Calculated properties

* Ti8ON7 [No. 225], calculated at 300 K: r2SCAN meta-GGA third-order force as a percentage of the second-order force for classical thermal displacements 14, percent of heat-carrying phonon scattering due to four-phonon processes 6
* SnCdAsP [No. 160], calculated at 300 K: r2SCAN+rVV10 third-order force as a percentage of the second-order force for classical thermal displacements 18, percent of heat-carrying phonon scattering due to four-phonon processes 25, wave-like tunneling share of κ_L in percent 0.00